Simulation summary

Formula	Symmetry	Theory	Result
O3PbTi	Amm2	DFT-LDA	cell volume V 119.8 Å³; number of atoms in the cell 10; volume per atom 11.98 Å³
B4Fe4Mg	P42/n	r²SCAN	cell volume V (18 atoms) 180.2 Å³; volume per atom 10.01 Å³
BeCd4Se2Te3	Cm	MACE-MPA-0 (machine-learned potential)	cell volume V 616.6 Å³; number of formula units Z 2
BIr4	R-3m	r²SCAN	cell volume V (hexagonal axes) 192.0 Å³; number of atoms in the cell 15; volume per atom 12.80 Å³
Al16MgNi7O32	Cm	r2SCAN+U	cell volume V 1058 Å³; number of atoms in the cell 112
GeIn4P2Te	I-42m	PET-OMAD-S+D3(BJ) (machine-learned potential)	cell volume V (16 atoms) 442.6 Å³; volume per atom 27.66 Å³
Hg4SSeTe2	Cm	PET-MAD-S 1.6 (machine-learned potential)	cell volume V 506.3 Å³; number of formula units Z 2
PbPd4Sc4Sn	P4/m	GGA-PBEsol	cell volume V (10 atoms) 187.6 Å³; volume per atom 18.76 Å³
AlAu2O2	R-3m	r²SCAN	cell volume V (hexagonal axes, 15 atoms) 181.8 Å³; volume per atom 12.12 Å³
GeNbTe4Ti	P-1	r2SCAN+rVV10	cell volume V 370.4 Å³; number of atoms in the cell 14
FH2K3	P-3m1	SevenNet-0 (machine-learned potential)	cell volume V 130.9 Å³; number of atoms in the cell 6; volume per atom 21.81 Å³
Rb2LaReN4	I-4	GGA-PBEsol	cell volume V (Z = 2) 336.4 Å³; volume per atom 21.02 Å³
CuO6Sn5	Cm	GGA-PBE	cell volume V (24 atoms) 451.5 Å³
HfAu4	I4/m	HSE	cell volume V 178.1 Å³; number of formula units Z 2; volume per atom 17.81 Å³
Mo2TaVC4	R-3m	SG4	cell volume V (hexagonal axes) 240.0 Å³; number of atoms in the cell 24
C5ErTa4	R-3m	r²SCAN	cell volume V (hexagonal axes, Z = 3) 352.8 Å³
Ag2MgHgAs2S6	P1	DFT-LDA	cell volume V 239.1 Å³; number of formula units Z 1; volume per atom 19.92 Å³
AsSn2Ti6	P-62m	r²SCAN	cell volume V (Z = 1) 161.2 Å³
Al3GaInP7Y2	Cm	PET-OMat-S+D3(BJ) (machine-learned potential)	cell volume V 655.0 Å³; number of formula units Z 2
O3SSr	P21/m	SevenNet-0 (machine-learned potential)	cell volume V (Z = 2) 145.6 Å³; volume per atom 14.56 Å³
pyrochlore O7Rh2Tl2	-	r²SCAN	cell volume V (Z = 8) 1045 Å³
BiNa2PmS4	P2/m	r²SCAN	cell volume V (Z = 1) 191.9 Å³; volume per atom 23.99 Å³
SSeZr	P3m1	rev-vdW-DF2	cell volume V 71.46 Å³; number of formula units Z 1
SrMg2InSn	I4mm	r²SCAN	cell volume V (Z = 2) 279.4 Å³
Zr2Al3	Fdd2	PET-OMat-S (machine-learned potential)	cell volume V (40 atoms) 750.9 Å³
Ga2OTi6	Fm-3m	HSE	cell volume V (Z = 4) 526.7 Å³
Al2Ni4ScZr	P-6m2	SevenNet-l3i5 (machine-learned potential)	cell volume V (Z = 1) 117.4 Å³
BaGeSrZn	Amm2	r²SCAN	cell volume V (8 atoms) 260.1 Å³
AlGa2Li3S6	Cm	HSE	cell volume V (Z = 2) 421.8 Å³
Al2GaIn2P5	I-4m2	r2SCAN+D3(BJ)	cell volume V 443.0 Å³; number of atoms in the cell 20
PtNi2Ge4	R-3m	r²SCAN	cell volume V (hexagonal axes, Z = 3) 320.5 Å³
CuGeO3	P21/m	r2SCAN+U+rVV10	cell volume V (Z = 2) 116.5 Å³